{"compound": "CoAc4Cl5", "space_group": "#71", "system": "(1 0 0) face, film 6.0 angstroms in thickness", "method": "r2SCAN", "mean distance to the nearest neighbour [Å]": 2.830, "distance between the film's outermost nuclei [Å]": 4.864, "shortest distance between two atoms [Å]": 2.163}
{"compound": "SnTe", "space_group": "Cmcm", "method": "r²SCAN+rVV10", "interband onset [eV]": 0.73, "plasmonic quality −ε1/ε2 at 633 nm": 0.21, "sunlight absorbed by an opaque piece [%]": 38, "daylight through a 10 nm film [%]": 15, "width of hyperbolic range [eV]": 0.00, "mean interband ε2 from 800 to 2500 nm": 23}
{"compound": "a-SiAlON (28 at.% Si, 10.9 at.% Al, 38.5 at.% O and 22.6 at.% N)", "method": "r²SCAN+rVV10", "remark": "a learned potential made the glass", "density [g/cm³]": 2.742, "Young's modulus [GPa]": 142.633, "mean coordination of the cations": 4.008, "mean bond length [Å]": 1.714, "formation energy [eV/atom]": -2.226}
{"compound": "NiSb(10-11)/SrGa4O7(110) interface", "method": "r²SCAN+rVV10", "remark": "this method failed a lab check: work of separation", "work of separation [J/m²]": 1.40}